First-principles data

compound; symmetry; case; method; frequency below which heat is carried in 100 nm grains (50%) [cm-1]; frequency below which heat is carried in 100 nm grains (90%) [cm-1]
Au3SbS3; R3c, #161; calculated at 600 K; r2SCAN; 24; 92